Computed values

Task: estimate the RPBE result for InBi [P4/nmm, no. 129].
Answer: conventional cell volume (Z = 2) 131.2 Å³

Task: estimate the PBEsol result for ScPt$_{5}$P [P4/mmm, no. 123].
Answer: conventional cell volume (7 atoms) 106.9 Å³

Task: estimate the r2SCAN result for SnSi$_{10}$N$_{12}$ [I$\bar{4}$3m, no. 217].
Answer: conventional cell volume 551.1 Å³, number of formula units Z 2 and volume per atom 11.98 Å³

Q: What does r2SCAN give for RuIr2Zn [I-4m2]?
A: The conventional cell volume (8 atoms) is 110.6 Å³.

Q: What does PBEsol give for CaMnSn [P4/nmm, no. 129] (remark: not the ground state)?
A: The conventional cell volume (Z = 2) is 142.4 Å³ and the volume per atom is 23.73 Å³.

Q: What does r2SCAN give for Y$_{2}$VAsO$_{8}$ [I$\bar{4}$m2, no. 119]?
A: The conventional cell volume (24 atoms) is 317.0 Å³ and the volume per atom is 13.21 Å³.

Q: What does r2SCAN give for tetragonal double perovskite Sr$_{2}$GaSbO$_{6}$?
A: The conventional cell volume (Z = 2) is 244.0 Å³.

Q: What does r2SCAN+rVV10 give for Bi$_{3}$RuO$_{7}$ [C222$_{1}$, no. 20]?
A: The conventional cell volume (44 atoms) is 619.1 Å³ and the volume per atom is 14.07 Å³.

Task: estimate the r2SCAN result for KLiZnTe$_{2}$ [I$\bar{4}$m2, no. 119].
Answer: conventional cell volume (10 atoms) 287.0 Å³

Task: estimate the EAM (force field) result for Ti$_{2}$Al$_{7}$ [Fmmm, no. 69].
Answer: conventional cell volume 631.7 Å³, number of atoms in the cell 36 and volume per atom 17.55 Å³

Q: What does PBE give for RhPd [P4/mmm, no. 123]?
A: The conventional cell volume (Z = 1) is 29.57 Å³ and the volume per atom is 14.79 Å³.

Q: What does r2SCAN give for AgCuF$_{6}$ [R$\bar{3}$, no. 148]?
A: The conventional cell volume (hexagonal axes, Z = 3) is 299.2 Å³.

Task: estimate the r2SCAN+rVV10 result for KAgThCl$_{6}$ [P$\bar{6}$, no. 174].
Answer: conventional cell volume 220.2 Å³ and number of atoms in the cell 9

Task: estimate the r2SCAN result for ZrRuSb [F$\bar{4}$3m, no. 216].
Answer: conventional cell volume (Z = 4) 251.8 Å³

Task: estimate the r2SCAN result for LaNi$_{3}$Ga [Imma, no. 74].
Answer: conventional cell volume (Z = 4) 336.2 Å³ and volume per atom 16.81 Å³

Task: estimate the r2SCAN result for BaAg$_{2}$Si$_{2}$ [I4/mmm, no. 139].
Answer: conventional cell volume (Z = 2) 217.8 Å³ and volume per atom 21.78 Å³

Q: What does r2SCAN+rVV10 give for NaBiCl$_{4}$ [C2/c, no. 15]?
A: The conventional cell volume is 712.1 Å³ and the number of atoms in the cell is 24.

Q: What does r2SCAN give for Mg$_{2}$Sc$_{2}$Cu$_{4}$B [I4/mmm, no. 139]?
A: The conventional cell volume (Z = 2) is 274.6 Å³.

Task: estimate the r2SCAN result for Mn$_{2}$Rh$_{4}$PtAlB$_{2}$ [P4/mbm, no. 127].
Answer: conventional cell volume 252.8 Å³ and number of atoms in the cell 20

Q: What does r2SCAN give for AgSbP$_{2}$S$_{6}$ [R$\bar{3}$, no. 148]?
A: The conventional cell volume (hexagonal axes, Z = 6) is 1429 Å³.

Task: estimate the r2SCAN+rVV10 result for MgSnSe [Cm, no. 8].
Answer: conventional cell volume (Z = 52) 4512 Å³

Q: What does r2SCAN give for HfFeSb [F$\bar{4}$3m, no. 216]?
A: The conventional cell volume is 229.6 Å³ and the number of atoms in the cell is 12.

Task: estimate the r2SCAN result for Rb$_{2}$CN$_{2}$ [C2/m, no. 12].
Answer: conventional cell volume 206.8 Å³ and number of formula units Z 2

Q: What does r2SCAN give for Ni$_{2}$CoSe$_{4}$ [Cm, no. 8]?
A: The conventional cell volume (Z = 2) is 235.3 Å³.